Calculated properties

Within PBEsol+DMFT at 600 K, paramagnetic, tetragonal CrNb12O10 [#123] (double counting: following, bands: pbesol, kelvin: 600) is found to have a paramagnetic DMFT band gap of 0.0 eV, a maximum persistent local moment μ_loc (one Cartesian component, paramagnetic DMFT) of 2.61 μ_B and a largest DMFT instantaneous on-site magnetic moment (z component) of 3.15 μ_B.
Within PBEsol+DMFT at 600 K with a fixed double counting, paramagnetic, monoclinic MgHfVN3 [#11] (double counting: fixed, bands: pbesol, kelvin: 600) is found to have a paramagnetic DMFT band gap of 0.0 eV, a mass renormalisation factor within DMFT of 1.94, a Sommerfeld coefficient γ per formula unit from DMFT of 11.4 mJ/(mol K²), a maximum persistent local moment μ_loc (one Cartesian component, paramagnetic DMFT) of 0.76 μ_B and a largest DMFT instantaneous on-site magnetic moment (z component) of 1.89 μ_B.
Mn2GaC MAX phase was studied in r2SCAN+DMFT at 600 K with a fixed double counting, paramagnetic, where its paramagnetic DMFT band gap equals 0.0 eV and its largest DMFT instantaneous on-site magnetic moment (z component) equals 2.38 μ_B.
Within r2SCAN+DMFT at 600 K with a fixed double counting, paramagnetic, Ta4Nb2Fe7H3 [R32] (double counting: fixed, bands: r2scan, kelvin: 600) is found to have a paramagnetic DMFT band gap of 0.0 eV and a maximum persistent local moment μ_loc (one Cartesian component, paramagnetic DMFT) of 0.89 μ_B.
hexagonal Ti2GeN [#194] was studied in PBEsol+DMFT at 600 K with a fixed double counting, paramagnetic, where its paramagnetic DMFT band gap equals 0.0 eV, its mass renormalisation factor within DMFT equals 1.17, its Sommerfeld coefficient γ per formula unit from DMFT equals 5.8 mJ/(mol K²), its largest DMFT instantaneous on-site magnetic moment (z component) equals 1.56 μ_B and its maximum persistent local moment μ_loc (one Cartesian component, paramagnetic DMFT) equals 0.10 μ_B.
hexagonal Ho6CoBi2 [#189] was studied in r2SCAN+DMFT at 600 K with a fixed double counting, paramagnetic (remark: 4f levels left out), where its paramagnetic DMFT band gap equals 0.0 eV and its mass renormalisation factor within DMFT equals 1.10.
tetragonal LaTiN2 [#129] (double counting: following, kelvin: 600) was studied in PBEsol+DMFT at 600 K, paramagnetic, where its paramagnetic DMFT band gap equals 0.0 eV, its mass renormalisation factor within DMFT equals 1.00, its Sommerfeld coefficient γ per formula unit from DMFT equals 2.8 mJ/(mol K²), its maximum persistent local moment μ_loc (one Cartesian component, paramagnetic DMFT) equals 0.10 μ_B and its largest DMFT instantaneous on-site magnetic moment (z component) equals 1.35 μ_B.
monoclinic Tc3Mn4Os [#6] (double counting: fixed, kelvin: 600) was studied in PBEsol+DMFT at 600 K with a fixed double counting, paramagnetic, where its paramagnetic DMFT band gap equals 0.0 eV, its maximum persistent local moment μ_loc (one Cartesian component, paramagnetic DMFT) equals 2.10 μ_B and its largest DMFT instantaneous on-site magnetic moment (z component) equals 2.84 μ_B.
V6SiC3 [P21/m] was studied in r2SCAN+DMFT at 600 K with a fixed double counting, paramagnetic, where its paramagnetic DMFT band gap equals 0.0 eV, its mass renormalisation factor within DMFT equals 1.20, its DMFT instantaneous local magnetic moment equals 1.78 μ_B and its long-lived local magnetic moment (DMFT) equals 0.12 μ_B.
Within PBEsol+DMFT at 600 K with a fixed double counting, paramagnetic, tetragonal Ti2NbZn [#123] (double counting: fixed, bands: pbesol, kelvin: 600) is found to have a paramagnetic DMFT band gap of 0.0 eV, a mass renormalisation factor within DMFT of 1.16, a Sommerfeld coefficient γ per formula unit from DMFT of 16.5 mJ/(mol K²), a maximum persistent local moment μ_loc (one Cartesian component, paramagnetic DMFT) of 0.19 μ_B and a largest DMFT instantaneous on-site magnetic moment (z component) of 1.76 μ_B.
tetragonal Nb2CoB2 [#127] (j: 0.0, double counting: fixed, bands: pbesol, kelvin: 600) was studied in PBEsol+DMFT at 600 K with J = 0 eV and a fixed double counting, paramagnetic, where its paramagnetic DMFT band gap equals 0.0 eV, its mass renormalisation factor within DMFT equals 1.46, its Sommerfeld coefficient γ per formula unit from DMFT equals 27.7 mJ/(mol K²), its maximum persistent local moment μ_loc (one Cartesian component, paramagnetic DMFT) equals 0.38 μ_B and its largest DMFT instantaneous on-site magnetic moment (z component) equals 1.60 μ_B.
Within PBEsol+DMFT at 600 K with U = 6.5 eV, paramagnetic, tetragonal ZnNiRuO4 [#91] (u: 6.5, double counting: following, bands: pbesol, kelvin: 600) is found to have a paramagnetic DMFT band gap of 0.0 eV, a maximum persistent local moment μ_loc (one Cartesian component, paramagnetic DMFT) of 1.80 μ_B and a largest DMFT instantaneous on-site magnetic moment (z component) of 2.02 μ_B.
rhombohedral Ti4MoC5 [#166] was studied in r2SCAN+DMFT at 600 K with a fixed double counting, paramagnetic, where its paramagnetic DMFT band gap equals 0.0 eV, its mass renormalisation factor within DMFT equals 1.07, its Sommerfeld coefficient γ per formula unit from DMFT equals 4.8 mJ/(mol K²), its largest DMFT instantaneous on-site magnetic moment (z component) equals 1.71 μ_B and its maximum persistent local moment μ_loc (one Cartesian component, paramagnetic DMFT) equals 0.02 μ_B.
tetragonal CoPd5CuGaS2 [#119] (double counting: fixed, bands: pbesol, kelvin: 600) was studied in PBEsol+DMFT at 600 K with a fixed double counting, paramagnetic, where its paramagnetic DMFT band gap equals 0.0 eV, its mass renormalisation factor within DMFT equals 2.43, its Sommerfeld coefficient γ per formula unit from DMFT equals 37.5 mJ/(mol K²), its maximum persistent local moment μ_loc (one Cartesian component, paramagnetic DMFT) equals 1.29 μ_B and its largest DMFT instantaneous on-site magnetic moment (z component) equals 1.75 μ_B.
orthorhombic Ca2Fe3Si4 [#63] (double counting: fixed, bands: pbesol, kelvin: 600) was studied in PBEsol+DMFT at 600 K with a fixed double counting, paramagnetic, where its paramagnetic DMFT band gap equals 0.0 eV, its mass renormalisation factor within DMFT equals 2.47, its Sommerfeld coefficient γ per formula unit from DMFT equals 63.3 mJ/(mol K²), its maximum persistent local moment μ_loc (one Cartesian component, paramagnetic DMFT) equals 1.22 μ_B and its largest DMFT instantaneous on-site magnetic moment (z component) equals 2.03 μ_B.
Within PBEsol+DMFT at 600 K with a fixed double counting, paramagnetic, orthorhombic YCr2SiC [#63] (double counting: fixed, bands: pbesol, kelvin: 600) is found to have a paramagnetic DMFT band gap of 0.0 eV, a mass renormalisation factor within DMFT of 1.60, a Sommerfeld coefficient γ per formula unit from DMFT of 17.6 mJ/(mol K²), a maximum persistent local moment μ_loc (one Cartesian component, paramagnetic DMFT) of 0.70 μ_B and a largest DMFT instantaneous on-site magnetic moment (z component) of 2.12 μ_B.